We ran DFT-r2SCAN on AuBa on amorphous HfO2 (remark: a learned potential made the glass; this method failed a lab check: effective work function on HfO₂) and found that its effective metal work function is 3.28 eV. When an Os$_3$Ta gate on a-SiO$_2$ is calculated with DFT-r2SCAN (remark: a learned potential made the glass), the effective metal work function is 4.278 eV and the vacuum work function of the electrode cleaved from the insulator is 4.442 eV. We ran DFT-r2SCAN on a crystalline WC gate on a-Al$_2$O$_3$, with 2 interfacial O atoms per nm² (remark: a learned potential made the glass; this method failed its lab check) and found that its effective metal work function is 5.019 eV. When a Ni$_3$Fe gate on a-Al$_2$O$_3$ is calculated with DFT-r2SCAN (remark: a learned potential made the glass; this method failed a lab check: effective work function on HfO₂), the effective metal work function is 4.557 eV. We ran DFT-r2SCAN on a crystalline Pt$_3$Ir gate on a-ZrO$_2$, with 7 interfacial O atoms per nm² (remark: a learned potential made the glass; this method failed its lab check) and found that its effective metal work function is 6.334 eV. We ran DFT-r2SCAN on a crystalline W$_3$Os gate on a-HfO$_2$, with 2 interfacial O atoms per nm² (remark: a learned potential made the glass; this method failed its lab check) and found that its effective metal work function is 4.244 eV. When largely disordered CaIr on amorphous HfO2 is calculated with DFT-r2SCAN (remark: a learned potential made the glass; this method failed its lab check), the effective metal work function is 3.339 eV. We ran DFT-r2SCAN on crystalline Cr3W on amorphous Al2O3 with 7 O/nm² between them (remark: a learned potential made the glass; this method failed its lab check) and found that its effective metal work function is 4.899 eV. When crystalline AgTa on amorphous ZrO2 with 7 O/nm² between them is calculated with DFT-r2SCAN (remark: a learned potential made the glass; this method failed its lab check), the effective metal work function is 4.007 eV. We ran DFT-r2SCAN on a W$_3$Mo gate on a-ZrO$_2$ (remark: a learned potential made the glass; this method failed a lab check: effective work function on HfO₂) and found that its effective metal work function is 4.04 eV. When a Fe$_3$Zr gate on a-ZrO$_2$ is calculated with DFT-r2SCAN (remark: a learned potential made the glass; this method failed a lab check: effective work function on HfO₂), the effective metal work function is 3.786 eV. We ran DFT-r2SCAN on NbTi on amorphous HfO2 (remark: a learned potential made the glass; this method failed a lab check: effective work function on HfO₂) and found that its effective metal work function is 3.64 eV. We ran DFT-r2SCAN on a V$_3$Pd gate on a-HfO$_2$ (remark: a learned potential made the glass; this method failed a lab check: effective work function on HfO₂) and found that its effective metal work function is 3.92 eV. We ran DFT-r2SCAN on a Hf$_3$Sb gate on a-ZrO$_2$ (remark: a learned potential made the glass; this method failed a lab check: effective work function on HfO₂) and found that its effective metal work function is 3.70 eV. We ran DFT-r2SCAN on crystalline PtRu on amorphous HfO2 with 2 O/nm² between them (remark: a learned potential made the glass; this method failed its lab check) and found that its effective metal work function is 5.148 eV. When a largely disordered HfV gate on a-ZrO$_2$, with 7 interfacial O atoms per nm² is calculated with DFT-r2SCAN (remark: a learned potential made the glass; this method failed its lab check), the effective metal work function is 3.502 eV.